Simulation summary

[r2SCAN meta-GGA] ScMgZn2 (space group #225): Eliashberg coupling constant λ = 0.26, percentage of the electron-phonon coupling constant λ from the three lowest branches = 42 %, SC transition temperature (Tc) = 0.00 K, superconducting critical temperature T_c (anisotropic calculation) = 0.00 K, Sommerfeld constant γ including the electron-phonon factor (1 + λ) = 3.8 mJ/(K² mol of formula units), density of states at the Fermi level for both spins = 0.32 per eV per atom
[r2SCAN meta-GGA] Zr2IrSi2 (space group #127): Eliashberg coupling constant λ = 0.35, percentage of the electron-phonon coupling constant λ from the three lowest branches = 23 %, SC transition temperature (Tc) = 0.12 K, superconducting critical temperature T_c (anisotropic calculation) = 0.17 K, critical temperature T_c estimated with McMillan's equation = 0.14 K, Allen–Dynes T_c = 0.14 K